With r2SCAN+rVV10, we obtain for NbTeCl3OF4 in Cm a unit-cell volume (20 atoms) of 366.2 Å³.